compound & symmetry & theory & remark & result \\
\hline
Na$_2$CeSnCl$_8$ & P2/m, #10 & r2SCAN+rVV10 & - & average Bader charge of Na 0.89 e; average Bader charge of Ce 2.14 e; average Bader charge of Sn 1.62 e; average Bader charge of Cl -0.69 e \\
Pnma Ca$_3$SiO(110) with a P$\bar{3}$m1 Sb$_2$Te(0001) overlayer & - & r2SCAN+rVV10 & - & minimum interfacial distance 2.58 Å; interfacial dipole shift 1.84 eV \\
Na$_2$ZnSi$_3$O$_8$ & P2$_1$, #4 & DFT (r2SCAN) & - & ν of the strongest IR band 965 cm^-1; infrared intensity I$_{IR}$ of the strongest IR-active phonon 1189 km/mol; infrared intensity sum 8157 km/mol; highest LO frequency of the IR-active modes 1167 cm^-1 \\
Ag$_2$Sc$_2$HfS$_6$ & P$\bar{3}$1m, #162 & hybrid DFT (HSE06) & - & electronic part of the relative permittivity (ε$_{el}$) 7.45; optical refractive index 2.73; optical anisotropy Δn 0.157; reflectance R (hν < E$_g$) 0.215; α$_{el}$ 36.8 Å³ per formula unit \\
Ba$_2$AgAuAs$_2$ & P$\bar{6}$m2, #187 & DFT (LDA) & doubtful: it includes the strain energy of another functional's geometry & formation energy -0.9 eV/atom \\
K$_3$LiZr$_3$S$_8$ & R$\bar{3}$m, #166 & r2SCAN shifted to the HSE06 gap & - & long-wavelength limit of the optical refractive index n$_∞$ 2.45; electronic part of the relative permittivity (ε$_{el}$) 6.00; real part of the complex refractive index at 589 nm 2.78; static electronic birefringence 0.290; Δn at 589 nm 0.524; photon energy hν at the 1 per micron onset of direct absorption 1.91 eV \\
Nb6CrRu & I4/mmm & DFT (r2SCAN) & - & absorption cross section per particle volume (C$_{abs}$/V) for a small sphere immersed in water, 400 to 700 nm 11 μm²/μm³; absorption cross section per particle volume (C$_{abs}$/V) for a small sphere immersed in water, 700 to 1350 nm 3.5 μm²/μm³ \\
CaPd2P2 & I4/mmm & DFT (r2SCAN) & - & one-dimensional rms displacement of Ca atoms at 298 K 0.091 Å; one-dimensional rms displacement of Pd atoms at 298 K 0.102 Å; one-dimensional rms displacement of P atoms at 298 K 0.081 Å \\